- ZnGeO3 (space group #51): r2SCAN meta-GGA average volume of zinc atoms by Bader partitioning 9.8 Å^3, average volume of germanium atoms by Bader partitioning 7.7 Å^3, average volume of oxygen atoms by Bader partitioning 13.9 Å^3
- K2ZnP4O12 (space group #9): r2SCAN meta-GGA (remark: without LO-TO splitting) highest phonon wavenumber at q = 0 (without LO–TO splitting) 1302 1/cm
- Mg2IrCu (space group Fm-3m): r2SCAN meta-GGA Fermi-level DOS including spin-orbit effects 0.34 per eV per atom, cohesive energy Ec including the spin-orbit interaction 3.66 eV/atom
- LiTcO4·3H2O (space group P63mc): r2SCAN+rVV10 specific heat at constant volume at 298 K 0.978 J/(g K)
- C12H26Cl2N2O2 (space group #2): r2SCAN+rVV10 elastic constant C44 10.4 GPa, elastic constant C55 6.5 GPa, elastic constant C66 10.7 GPa, elastic constant C14 0.6 GPa, elastic constant C15 -1.3 GPa, elastic constant C16 -5.9 GPa
- C11H20N2O3 (space group #1): HSE06 hybrid DFT theoretical direct gap Eg^dir 6.45 eV, theoretical SOC-corrected band gap 6.37 eV
- CoSe, sheet, two layers, parallel, Se over Se: optB86b-vdW DOS within ~0.2 eV of EF 0.931 states/eV per atom
- HfGe (space group #194): r2SCAN meta-GGA imaginary part of the interband dielectric function at 3 eV 13, imaginary part of the interband dielectric function at 5 eV 14
- BaMg8Ag4 (space group #139): r2SCAN meta-GGA imaginary part of the interband dielectric function at 0.5 eV 150, imaginary part of the interband dielectric function at 0.75 eV 68, imaginary part of the interband dielectric function at 1 eV 31, imaginary part of the interband dielectric function at 1.25 eV 18, imaginary part of the interband dielectric function at 1.5 eV 15, imaginary part of the interband dielectric function at 2 eV 9.3
- ordered Mg0.25Cd0.75Te (space group #160): r2SCAN meta-GGA CBM effective mass 0.12 m0
- non-crystalline Ga8Si29Te63 (at.%): r2SCAN+rVV10 (remark: a learned potential made the glass) material density 4.466 g/cm3, tensile modulus 19.481 GPa, mean number of nearest neighbours 2.823, average nearest-neighbor bond length 2.552 Å, formation energy relative to the pure elements -0.042 eV/atom
- LaMoO4F (space group #12): r2SCAN meta-GGA conduction-band Fröhlich electron–phonon coupling constant 4.64, electron polaron binding energy Ep 250 meV, electron effective mass including polaronic renormalisation 5.2 m0, Frohlich coupling strength for holes 13.2, average ħω_LO 50 meV
- C12H12O3SeW (space group #2): r2SCAN+rVV10 DOS effective mass md* of the conduction band 8.4 m0, effective density of states in the conduction band at 300 K 6.1e+20 per cm³, energy difference between the first and second conduction bands 0.01 eV, hole density-of-states effective mass 20 m0, effective density of states in the valence band at 300 K 2.3e+21 per cm³, E(VB) − E(VB−1) 0.00 eV
- non-crystalline Si9As43Te48 (at.%): HSE06 hybrid DFT (remark: a learned potential made the glass) theoretical band gap Eg excluding band-tail states 1.474 eV
- Mg2Sn5Te8 (space group #164): r2SCAN meta-GGA net magnetization 0.0 Bohr magnetons per atom
- Al2SiTe (1 1 0) (space group #122): r2SCAN meta-GGA E_vac − E_CBM (semilocal DFT) 3.85 eV, surface ionisation potential from a semi-local functional 5.14 eV